Simulation summary

- LiCu2O2 (space group Pnma): HSE06 hybrid DFT clamped-ion dielectric permittivity ε(∞) 5.32, RI 2.31, birefringence magnitude 0.410, electronic zero-frequency reflectivity R(0) 0.156, electronic polarizability 7.05 Å³ per formula unit
- Mg4NiSb (space group Immm): r2SCAN meta-GGA imaginary part of the interband dielectric function at 3 eV 17, imaginary part of the interband dielectric function at 5 eV 3.8
- SrMg2BiSb (space group P3m1, no. 156), at 600 K: r2SCAN+rVV10 a-axis lattice thermal conductivity 2.5 W m⁻¹ K⁻¹, lattice thermal conductivity along the b axis 2.5 W m⁻¹ K⁻¹, lattice part of the thermal conductivity along c 2.0 W m⁻¹ K⁻¹
- NaLi2YSb2 (space group P-3m1, no. 164): r2SCAN meta-GGA computed lowest direct bandgap including spin-orbit interaction 0.94 eV
- MgRuSn4 (space group I4/mcm), (101) surface, ending in half a plane of Mg over Sn: r2SCAN meta-GGA shift of the outer Mg atoms toward the vacuum, relative to the slab midplane -0.19 Å
- Ca9Nb7O24 (space group R-3, no. 148), double counting: following, bands: pbesol, kelvin: 600: PBEsol+DMFT at 600 K, paramagnetic DMFT-calculated electronic gap of the paramagnet 0.0 eV, mass enhancement m*/m from DFT+DMFT 1.35, linear specific-heat coefficient γ (DMFT, per f.u.) 37.1 mJ/(mol K²), largest PM-state long-lived site magnetic moment along one axis calculated with DMFT 0.26 Bohr magnetons, largest instantaneous local magnetic moment along one axis from DMFT 1.46 Bohr magnetons
- CuHg2AlTe4 (space group Pmn21, no. 31), vacancy on the Te sublattice, site 2a at 0 0.14 0.65: r2SCAN+rVV10 with HSE06 band edges trap level E_t − E_v (0/−2) 0.67 eV, trap depth E_c − E_t (0/−2) 0.34 eV
- Sr2Sb2O7 (space group Imma), holes: r2SCAN+SOC Seebeck coefficient at 300 K and a carrier concentration of 1e+18 cm⁻³ 656 μV K⁻¹, Seebeck coefficient at 300 K and a carrier concentration of 1e+19 cm⁻³ 458 μV K⁻¹, Seebeck coefficient at 300 K and a carrier concentration of 1e+20 cm⁻³ 265 μV K⁻¹, Seebeck coefficient at 300 K and a carrier concentration of 1e+21 cm⁻³ 95 μV K⁻¹
- (210)-oriented TiTa2 surface (space group P42/mnm, no. 136): r2SCAN meta-GGA surface energy σ 2.50 J/m2
- Mg4Zr3 (space group R-3m, no. 166): r2SCAN meta-GGA magnetic moment per atom 0.00 μ_B/atom
- Zr3Ti3Al2Si (space group P-62m, no. 189): DFT (PBEsol) density of states N(E) averaged over approximately E_F ± 0.2 eV 1.230 states/eV per atom, G_VRH 53.23 GPa, Young's modulus (Voigt–Reuss–Hill average) 139.5 GPa, C11 205.2 GPa, C12 62.70 GPa, C13 109.8 GPa
- In2GaP2As (space group I-4m2, no. 119), +3% biaxial strain in the (001) plane: PET-MAD-S 1.6+D3(BJ) (machine-learned potential) ΔE vs. the undeformed cell 12.07 meV per atom, mean biaxial stress (tension positive) 2.592 GPa